non-crystalline aluminum strontium silicon oxide (Al$_{0.64}$Sr$_{0.27}$Si$_{0.09}$O$_{1.41}$) / r2SCAN+rVV10 (remark: a learned potential made the glass; this method failed its lab check; its conductivities tend to be low) / Allen-Feldman thermal conductivity (100 K): 0.418 W/(m K) / Allen-Feldman thermal conductivity (150 K): 0.593 W/(m K) / Allen-Feldman thermal conductivity (200 K): 0.718 W/(m K) / Allen-Feldman thermal conductivity (250 K): 0.807 W/(m K) / Allen-Feldman thermal conductivity (400 K): 0.955 W/(m K) / Allen-Feldman thermal conductivity (500 K): 1.00 W/(m K)
amorphous Si84Mg16 oxynitride with 30% N / r2SCAN+rVV10 (remark: a learned potential made the glass; this method failed its lab check; its conductivities tend to be low) / Allen-Feldman thermal conductivity (600 K): 1.36 W/(m K)
non-crystalline Ge-Te-S (37 at.% Te and 15 at.% S, balance Ge) / r2SCAN+rVV10 (remark: a learned potential made the glass; this method failed its lab check; its conductivities tend to be low) / Allen-Feldman thermal conductivity (600 K): 0.181 W/(m K)
non-crystalline SiAlON (30 at.% Si, 8 at.% Al, 42.2 at.% O and 19.8 at.% N) / r2SCAN+rVV10 (remark: a learned potential made the glass; this method failed its lab check; its conductivities tend to be low) / Allen-Feldman thermal conductivity (100 K): 0.454 W/(m K) / Allen-Feldman thermal conductivity (150 K): 0.689 W/(m K) / Allen-Feldman thermal conductivity (200 K): 0.862 W/(m K) / Allen-Feldman thermal conductivity (250 K): 0.990 W/(m K) / Allen-Feldman thermal conductivity (400 K): 1.22 W/(m K) / Allen-Feldman thermal conductivity (500 K): 1.30 W/(m K)